formula  space group  system  method  energy difference ΔE with respect to the P3m1 ordered configuration [meV atom⁻¹]
ZrHf3C2S2  P-6m2  15% unlike-species pairs, P-6m2 ordering  PET-OMat-S (machine-learned potential)  0.628